r²SCAN+rVV10 run on amorphous La83Zr17 oxide (remark: a learned potential made the glass) finished: electronic dielectric constant = 4.40, static dielectric constant (electronic + ionic) = 29.8
r2SCAN run on LaYAg2 [P4/mmm, no. 123] finished: L* = 74, color coordinate a* = 9, yellowness (b*) = 0.00, C* (CIELAB color) = 9
r2SCAN run on Zr2Pd2InSb [I-42d, no. 122] finished: maximum polar-mode LO frequency ω_LO = 212 1/cm
r2SCAN run on LaY2Ag3 [P4/mmm, no. 123] finished: shear modulus = 23.8 GPa, elastic modulus (E) = 63.8 GPa, Poisson's coefficient ν = 0.34, density = 7.08 g/cm^3, bulk modulus −V(∂P/∂V) = 65.7 GPa, A_U = 0.41